Simulation summary

## BHfRu3 (Pm-3m, cubic)
r²SCAN results
density of states at the Fermi level with spin-orbit coupling: 0.41 per eV per atom
cohesive energy including spin-orbit coupling: 6.62 eV/atom

## Ta3Ga2N (P4132), (211) surface
r²SCAN results
WF: 3.83 eV

## Au6BaCa2 (Immm, orthorhombic)
r²SCAN results
barium 5p occupation number per atom: 6.0
centroid of the occupied Ba 5p PDOS (E_F = 0): -13.80 eV
gold 5d occupation number per atom: 9.8
centroid of the occupied Au 5d PDOS (E_F = 0): -4.34 eV

## BaCe2S8Si2 (Cc, monoclinic)
r2SCAN+rVV10 shifted to the HSE06 gap results
direct absorption onset at α = 1 μm⁻¹: 3.81 eV
theoretical absorption onset relative to the band gap: 0.05 eV
direct absorption onset at α = 10 μm⁻¹: 5.87 eV
α at 589 nm (direct transitions only): 0.00 per μm
ideal solar cell efficiency for a 0.5 μm thick absorber with direct absorption only: 0.2 %

## CdxMg1−xCN2 (x = 0.233) (R-3m, rhombohedral), substitutionally disordered alloy
HSE06 results
theoretical energy gap: 4.46 eV

## Ba2Ca(BO3)2 (R-3m)
r²SCAN results
density-of-states mass of conduction electrons: 0.58 m₀
N_C (300 K): 1.1e+19 cm^-3
energy of the next conduction band above the lowest one: 0.22 eV
hole mass: 1.8 m₀
valence-band density-of-states effective mass: 2.2 m₀
300 K effective density of valence-band states N_V: 8e+19 cm^-3

## orthorhombic YMO
r²SCAN results
ρ_calc: 5.65 g/cc
E_compound − E_competing phases: -24 meV/atom
cohesive energy per atom: 6.20 eV/atom
expt.: YMnO3 (hexagonal, P63cm): density = 5.14 g/cm³ (single crystal)

## crystalline Ta3AlC4 on amorphous Al2O3 with 7 O/nm² between them
r²SCAN results
remark: a learned potential made the glass; this method failed its lab check
metal gate effective work function: 4.270 eV

## BeCdSSe (Pmm2, orthorhombic)
PBEsol results
polarization-averaged long-wavelength refractive index: 2.553

## monoclinic Pt3Si
r2SCAN+SOC results
remark: The undoped crystal's own electrons and holes change the coefficient by 10 μV/K or more up to 10²¹ per cm³ at 300 K, up to 10²¹ at 600 K and up to 10²¹ at 900 K, and the second set's often at heavier doping and lower temperature too. Those values hang on the overlap, and on giving electrons and holes the same relaxation time
intrinsic Seebeck coefficient at room temperature with DOS scattering: -9 μV/K
intrinsic Seebeck coefficient at 600 K with DOS scattering: -10 μV/K
intrinsic Seebeck coefficient at 900 K with DOS scattering: -11 μV/K

## ordered Sr0.5Ca0.5CO3 (Pmc2_1, orthorhombic)
r²SCAN results
highest longitudinal piezoelectric constant e: 0.20 C/m2
piezoelectric coefficient d_33 maximized over crystal orientation: 4.7 pC/N
highest shear-mode piezoelectric charge coefficient: 7.3 pC/N
magnitude of d_h: 1.1 pC/N
highest longitudinal piezoelectric coefficient g: 80.3 mV m/N
maximum piezoelectric coupling k² for the thickness mode: 0.4 %

## RhSnS (P21/c)
r²SCAN results
rms atomic displacement of rhodium per Cartesian direction at 0 K: 0.032 Å
rms atomic displacement of tin per Cartesian direction at 0 K: 0.034 Å
rms atomic displacement of sulfur per Cartesian direction at 0 K: 0.045 Å

## Hg5Zn2Te7 (F222), Al substituting for Hg (site 1 of 3), 1 in 10
HSE06 results
theoretical widest gap in the density of states around E_F: 0.328 eV
theoretical energy gap between occupied and unoccupied states: 0.000 eV

## half-Heusler ScPtSb (F-43m), neutral Pt vacancy, Pt-rich
r²SCAN results
unrelaxed E_form: 2.65 eV
change in net magnetic moment: 0.0 μ_B

## Cs2F6NaNp (Fm-3m, cubic)
r²SCAN results
neptunium site moment: 3.41 μ_B

## Ag2F23K3Zr4 (P2_1/c, monoclinic)
HSE06 results
theoretical energy gap: 3.15 eV

## La3Pt4Cu2 (C2/m)
r²SCAN results
density of states at the Fermi energy: 0.43 per eV per atom

## InZr (P4/mmm, tetragonal)
r2SCAN with the coupling to phonons results
r2SCAN electronic specific heat coefficient γ, including any spin-orbit correction: 3.60 mJ/(mol K²)

## Au2BiRb4Sb (Amm2, orthorhombic)
r2SCAN+rVV10 results
d_NN(Au–Sb): 2.65 Å
d_NN(Au–Bi): 2.74 Å
d_NN(Rb–Au): 3.57 Å

## Au2BrCs3 (Immm, orthorhombic)
vdW-DF3-opt1 results
remark: without LO-TO splitting
highest optical phonon frequency at Γ: 88 1/cm

## MgRu5Ta4 (P4/mmm, tetragonal)
r²SCAN results
real part of the relative permittivity at 633 nm: 14
optical dielectric constant (imaginary part, 633 nm): 19

## CuF6Rh (P-31c, trigonal)
PBEsol results
average volume per atom: 11.4 Å³/atom

## CaGa3Ir2 (Cmcm, orthorhombic)
r²SCAN results
formation energy: -0.63 eV/atom

## melilite-type Be2Eu2O7Si
r²SCAN results
formation energy: -3.13 eV/atom